{"formula": "MnFe5PtCo", "sg": "Amm2", "xc": "PBEsol", "cell volume (16 atoms) [Å³]": 189.0}
{"formula": "Zn2Hg2SeTe3", "sg": "#25", "xc": "PBE", "cell volume [Å³]": 251.8, "number of formula units Z": 1}
{"formula": "wurtzite indium nitride", "sg": "#186", "xc": "PBEsol", "cell volume (Z = 2) [Å³]": 61.59}
{"formula": "Tl2Sr2TiNb2O10", "sg": "#37", "xc": "r2SCAN", "cell volume [Å³]": 979.2, "number of formula units Z": 4, "volume per atom [Å³]": 14.40}